* cubic boron arsenide, at 2.5 GPa: GFN1-xTB (tight binding) CBM effective mass 0.35 mₑ
* Cs3(SO4)F (P-43m): DFT-HSE06 average volume per atom 24 Å3/atom
* Ba₂IIrNi (P6̄m2): r2SCAN+rVV10 mass density 7.19 g/cc, formation energy ΔE_cp relative to the most competing phases -31 meV atom⁻¹, cohesive energy 4.48 eV atom⁻¹, total DOS at the Fermi energy 0.45 per eV per atom
* sudburyite (palladium antimonide), +2% biaxial strain in the (0001) plane: DFT-PBEsol in-plane ρλ product 9.424 10⁻¹⁶ Ω m², ρλ along the c-axis 10.76 10⁻¹⁶ Ω m², strain energy 8.467 meV atom⁻¹, average in-plane stress (tensile positive) 3.282 GPa